Within r²SCAN, ZrMnO3 (R-3, rhombohedral) is found to have a conventional cell volume (hexagonal axes) of 366.6 Å³, a number of atoms in the cell of 30 and a volume per atom of 12.22 Å³.

Ti6CrTe (Pm-3) was studied in r²SCAN, where its conventional cell volume (8 atoms) equals 137.8 Å³ and its volume per atom equals 17.22 Å³.

CaCd (Pnma) was studied in r²SCAN, where its conventional cell volume (8 atoms) equals 238.7 Å³ and its volume per atom equals 29.83 Å³.

SnZnAs2 (P-4m2, tetragonal) was studied in r²SCAN, where its conventional cell volume (4 atoms) equals 101.0 Å³.

SrSiOSe2 (P212121) was studied in GGA-PBEsol, where its conventional cell volume equals 457.5 Å³, its number of atoms in the cell equals 20 and its volume per atom equals 22.87 Å³.

Rb3YB2O6 (Pnnm, orthorhombic) was studied in r²SCAN, where its conventional cell volume equals 375.4 Å³, its number of atoms in the cell equals 24 and its volume per atom equals 15.64 Å³.

Within GGA-PBEsol, Mo3Ti5 (Im-3m, cubic) is found to have a conventional cell volume (Z = 2) of 248.4 Å³.

Within EAM (force field), Ti2PdAu (Pmm2) is found to have a conventional cell volume of 69.10 Å³ and a number of formula units Z of 1.

ScTeI (Pmmn, orthorhombic) was studied in rev-vdW-DF2, where its conventional cell volume (6 atoms) equals 199.5 Å³.

Within HSE, Ta2Ru2RhCo3 (C2/m) is found to have a conventional cell volume (Z = 2) of 209.3 Å³.

Within r2SCAN+rVV10, NiTa2S4 (P-3m1, trigonal) is found to have a conventional cell volume (7 atoms) of 115.6 Å³.

Within r²SCAN, Al2In4PN5 (P3m1, trigonal) is found to have a conventional cell volume of 182.2 Å³ and a number of atoms in the cell of 12.

Within DFT-LDA, Pb5Ge3O8 (Cm) is found to have a conventional cell volume of 525.4 Å³ and a number of formula units Z of 2.

Hf2Cu2GeSiSb2 (P-4m2) was studied in WC, where its conventional cell volume (8 atoms) equals 144.6 Å³.

RhSrSb (P21/c, monoclinic) was studied in r2SCAN+rVV10, where its conventional cell volume (Z = 4) equals 307.4 Å³.

Within GGA-PBEsol, Zn2Ni3Hf (P-3m1, trigonal) is found to have a conventional cell volume (12 atoms) of 153.6 Å³ and a volume per atom of 12.80 Å³.

Within MACE-MPA-0+D3(BJ) (machine-learned potential), Y4As2Se3 (P-6m2, hexagonal) is found to have a conventional cell volume (9 atoms) of 243.4 Å³ and a volume per atom of 27.04 Å³.

Within PET-OMat-S (machine-learned potential), L10 GaMn (remark: not the ground state; doubtful: it relaxed to a cell whose proportions differ from the given one's by over 8%) is found to have a conventional cell volume of 26.97 Å³ and a number of formula units Z of 1.

Within GGA-PBE, Hf2CuNaSe5 (Cmcm, orthorhombic) is found to have a conventional cell volume of 879.3 Å³ and a number of atoms in the cell of 36.

Within r²SCAN, IrCoAs6 (C2/m, monoclinic) is found to have a conventional cell volume (32 atoms) of 586.2 Å³.

Within r2SCAN+D4, spinel ZnGa2O4 (Fd-3m) is found to have a conventional cell volume of 572.9 Å³ and a number of formula units Z of 8.

Pd2Si3 (P63/mmc, hexagonal) was studied in OFR2, where its conventional cell volume equals 156.4 Å³ and its number of formula units Z equals 2.

Bi2Cu3KRb2 (R-3m, rhombohedral) was studied in SOGGA, where its conventional cell volume (hexagonal axes, Z = 3) equals 717.6 Å³.

BaSrPt (P4/nmm) was studied in r²SCAN, where its conventional cell volume equals 208.2 Å³ and its number of atoms in the cell equals 6.